Crystal  Symmetry  Method  Remark  Result
MnN2Sr  P21/c  r²SCAN  -  mean-field critical temperature 999 K; magnon band width 345 meV; maximum magnon propagation speed 41 km s⁻¹
Br9K3Ti2  P21  r2SCAN+U+rVV10  -  mean-field critical temperature 66 K; Weiss temperature θW -62 K; magnon band width 12 meV; maximum magnon propagation speed 8.0 km s⁻¹
FePtV6  Amm2  r²SCAN  -  mean-field critical temperature 843 K; magnon band width 481 meV
CoLa2Pd  Amm2  r²SCAN  -  mean-field critical temperature 406 K
NbV2Al2  C2/m  r²SCAN  The state that began with all its spins parallel has lost its moments, and lies 3.5 meV per spin above this order in r2SCAN, which is far less than parallel spins do in the model. So its spins don't follow the model, and none of these values can be relied on  mean-field critical temperature 184 K; Weiss temperature θW -299 K; magnon band width 227 meV
AgCrCs2I6  Fm-3m  r2SCAN+U+rVV10  -  mean-field critical temperature 56 K; Weiss temperature θW -167 K; magnon band width 19 meV
CuEuLuS3  Cmcm  r2SCAN+U  -  mean-field critical temperature 14 K; Weiss temperature θW 14 K; magnon band width 1.8 meV; micromagnetic exchange stiffness 0.06 pJ/m
Mg14MnO16Zn  Pmmm  r²SCAN  -  mean-field critical temperature 160 K; Weiss temperature θW -156 K; magnon band width 17 meV; maximum magnon propagation speed 11 km s⁻¹
La3O7W  P21/m  r²SCAN  -  mean-field critical temperature 321 K; Weiss temperature θW -256 K; magnon band width 286 meV; maximum magnon propagation speed 170 km s⁻¹; min. magnon speed 8.2 km s⁻¹
FeO8W2Y  P-1  r²SCAN  -  mean-field critical temperature 286 K; Weiss temperature θW -83 K
Ga4Sc2Zr  Immm  r²SCAN  -  mean-field critical temperature 137 K; Weiss temperature θW 134 K; magnon band width 263 meV
Ca2O6VZr  C2/m  r2SCAN+U  -  mean-field critical temperature 27 K; Weiss temperature θW -25 K
MnMoV4  P4/mmm  r²SCAN  -  mean-field critical temperature 1630 K; Weiss temperature θW -3200 K; magnon band width 586 meV
C2CaCrMn  I-4m2  r²SCAN  -  mean-field critical temperature 934 K; Weiss temperature θW 908 K; magnon band width 433 meV
S6Y3Zr  R-3  r²SCAN  -  mean-field critical temperature 50 K; magnon band width 50 meV
high-pressure cubic palladium(II) fluoride  -  r²SCAN  -  mean-field critical temperature 165 K; Weiss temperature θW -495 K; magnon band width 85 meV
AuGaTi  P63/mmc  r²SCAN  -  mean-field critical temperature 241 K; Weiss temperature θW 92 K; magnon band width 244 meV
CuO6RhSr2  I4/m  r²SCAN  -  mean-field critical temperature 522 K; magnon band width 307 meV
BiIr4La2Sb3  P-4m2  r²SCAN  -  mean-field critical temperature 276 K; Weiss temperature θW 276 K; magnon band width 577 meV
La5MgZn6  Immm  r²SCAN  -  mean-field critical temperature 38 K
K3Na2RhF9  C2/m  r²SCAN  -  mean-field critical temperature 2.1 K; Weiss temperature θW -2.1 K; magnon band width 1.1 meV; maximum magnon propagation speed 0.98 km s⁻¹
Co2La2Mg  Immm  r²SCAN  -  mean-field critical temperature 696 K; Weiss temperature θW 260 K
V2Ru5Ir  Amm2  r²SCAN  -  mean-field critical temperature 269 K